{"compound": "RhSi (rhodium silicide)", "space_group": "P-62m", "method": "r2SCAN meta-GGA", "net moment [μB per atom]": 0.0}
{"compound": "intermetallic ThBe13", "space_group": "Fm-3c", "method": "r2SCAN meta-GGA", "net moment [μB per atom]": 0.0}
{"compound": "intermetallic ScAuAl", "space_group": "P-62c", "method": "r2SCAN meta-GGA", "net moment [μB per atom]": 0.0}
{"compound": "TbAuGe2", "space_group": "Immm", "method": "r2SCAN meta-GGA", "remark": "4f moments left out", "net moment [μB per atom]": 0.0}
{"compound": "LiSiON", "space_group": "Pmn21", "method": "r2SCAN meta-GGA", "net moment [μB per atom]": 0.0}
{"compound": "Mo2SbS2", "space_group": "P21/m", "method": "GGA-PBEsol", "net moment [μB per atom]": 0.0}
{"compound": "intermetallic Ta2Pt2GaAl", "space_group": "P-4m2", "method": "r2SCAN meta-GGA", "net moment [μB per atom]": 0.0}
{"compound": "GeTe2", "space_group": "Pna21", "method": "HSEsol", "net moment [μB per atom]": 0.0}
{"compound": "intermetallic CoCu(11-20) surface", "space_group": "P-6m2", "system": "film 3.7 angstroms in thickness", "method": "PW91", "net moment [μB per atom]": 0.9}
{"compound": "ZrTi2H4", "space_group": "Fd-3m", "method": "r2SCAN meta-GGA", "net moment [μB per atom]": 0.0}
{"compound": "CsBe4(BO3)3", "space_group": "Pnma", "method": "r2SCAN meta-GGA", "net moment [μB per atom]": 0.0}
{"compound": "RaMg2N2 (radium magnesium nitride)", "space_group": "I4/mcm", "method": "r2SCAN meta-GGA", "net moment [μB per atom]": 0.0}